Computed values

formula  space group  functional  remark  net magnetic moment [μB per atom]
LiRhTiO4  Pmc21  DFT-LDA  -  0.00
CsLuO2  C2/c, no. 15  r²SCAN  -  0.00
ordered Ba0.5Sr0.25Ca0.25  Fm-3m, no. 225  r²SCAN  -  0.00
CsScI3  P63/mmc  vdW-DF-cx  -  0.00
Nb3SbTe3  P63/m  r2SCAN+rVV10  -  0.00
TaIr2  Cmcm, no. 63  r²SCAN  the magnetic order is undecided  0.06
Cs3NbSe2S2  Fmm2, no. 42  r2SCAN+rVV10  -  0.00
UBN  Cmcm, no. 63  GGA-PBE  -  0.00
PbSi3O8  Immm, no. 71  PBE0  -  0.00
CsMo3O9  C2/m  r2SCAN+rVV10  -  0.00
BaCu2TiSe4  Pma2, no. 28  HSEsol  -  0.00
FeN4  P4/mmm, no. 123  r²SCAN  -  0.00
BaSn2  I41/amd, no. 141  DFT-LDA  -  0.00
HoTaO4  P2/c  GGA-PBE  4f moments left out  0.00
KCrOsO6  Imma, no. 74  r2SCAN+rVV10  the magnetic order is undecided  0.33
CaSnS2  R-3m, no. 166  r2SCAN+rVV10  -  0.00
Na3Cu4S4  C2/m  r2SCAN+rVV10  -  0.00
BaPbO2  Pm, no. 6  r²SCAN  -  0.00
Rb3NiF6  I4/m, no. 87  r2SCAN+U  the magnetic order is undecided  0.10
Cu2GeSe3  Pmm2, no. 25  r²SCAN  -  0.00
K2CuTaSe4  Fddd, no. 70  r2SCAN+rVV10  -  0.00
K5La4Si4O16F  I-4, no. 82  r²SCAN  -  0.00
Lu2ZrO4I2  I4/mmm, no. 139  rev-vdW-DF2  -  0.00
BaAlSnBi  I4/mmm  GGA-PBE  -  0.00